DFT results

compound	space group	system	measured	theory	result
YScRhPt	P4mm	-	-	DFT (r2SCAN)	4d-projected electron count per Y site in the occupied bands 2.1; yttrium 4d band centre (filled states only, Fermi level at zero) -2.87 eV; 3d-projected electron count per Sc site in the occupied bands 1.7; scandium 3d band centre (filled states only, Fermi level at zero) -2.87 eV; 4d-projected electron count per Rh site in the occupied bands 8.4; rhodium 4d band centre (filled states only, Fermi level at zero) -2.70 eV
C15H11ClN2O3	P-1	-	-	r2SCAN+rVV10	2p-projected electron count per N site in the occupied bands 3.4; centroid of the occupied N 2p PDOS (E_VBM = 0) -3.44 eV; 3p-projected electron count per Cl site in the occupied bands 5.1; centroid of the occupied Cl 3p PDOS (E_VBM = 0) -2.67 eV
K2AgCeCl8	P-1	-	-	r2SCAN+rVV10	shortest Ag–Cl distance 2.39 Å; shortest Ce–Cl distance 2.60 Å; shortest K–Cl distance 3.04 Å
Ag2Bi2O2SSe	P4mm	-	-	SevenNet-0+D3(BJ) (machine-learned potential)	K0 78 GPa
ordered HfS1.5Se0.5	Pm	ultrathin sheet, 2L	-	HSE06+D3	cleaving energy 0.25 J m-2
UIr2Si2 (uranium iridium silicide)	I4/mmm	(105) surface	-	DFT (r2SCAN)	workfunction 3.85 eV
intermetallic Ti2IrCo	R-3m	-	-	PBEsol+DMFT	calculated bandgap 0.00 eV
wurtzite MgTe	-	shear strain of +3% between the [11-20] and [1-100] directions	unstrained MgTe (β, wurtzite, P63mc): band gap = 3.49 eV (direct)	mTASK	calculated bandgap 5.19 eV
Yb2CdPb	Fm-3m	-	-	DFT (r2SCAN)	mean Bader atomic volume of ytterbium 19.1 Å3; mean Bader atomic volume of cadmium 31.7 Å3; mean Bader atomic volume of lead 39.4 Å3
intermetallic NiCuGa4	I4/mcm	-	-	DFT (r2SCAN)	imaginary part of the interband dielectric function at 0.5 eV 107; imaginary part of the interband dielectric function at 0.75 eV 72; imaginary part of the interband dielectric function at 1 eV 45; imaginary part of the interband dielectric function at 1.25 eV 29; imaginary part of the interband dielectric function at 1.5 eV 21; imaginary part of the interband dielectric function at 2 eV 17
TiSnF6	C2/c	-	-	DFT (r2SCAN)	optical permittivity ε_opt 3.01; optical refractive index 1.73; n_max − n_min 0.070; sub-bandgap reflectance 0.072; electronic dipole polarizability 11.3 Å³ per formula unit; highest longitudinal-optic (LO) polar mode frequency 696 cm-1
SnW2O8 (tin tungsten oxide)	P2/c	electrons as charge carriers	-	HSE06 + spin-orbit coupling	S (900 K, doping 1e+18 cm⁻³) -644 μV/K; S (900 K, doping 1e+19 cm⁻³) -447 μV/K; S (900 K, doping 1e+20 cm⁻³) -256 μV/K; S (900 K, doping 1e+21 cm⁻³) -100 μV/K
C13H10N4O	P-1	-	-	r2SCAN+rVV10	average Bader charge of C 0.43 e; average Bader charge of H 0.07 e; average Bader charge of O -1.20 e; average Bader charge of N -1.29 e
K2CuP3S9	P21/c	-	-	r2SCAN+rVV10	main component Vzz of the EFG tensor at Cu 3.40 ×10²¹ V/m²; asymmetry parameter of the electric field gradient at Cu 0.60; magnitude of the Cu quadrupole coupling constant 18.1 MHz; highest zero-field quadrupole resonance frequency of the Cu nuclei 9.59 MHz
Cu2WSe4 (copper tungsten selenide)	P-42m	-	-	r2SCAN+rVV10 and r2SCAN	maximum squared thickness-shear coupling factor 0.8 %; maximum e31,f 0.15 C/m2; (e31,f²/ε)_max 0.42 GPa
Sn6SbAs2Te3	C2/m	-	-	r2SCAN+rVV10	imaginary part of the interband dielectric function at 3 eV 13; imaginary part of the interband dielectric function at 5 eV 2.9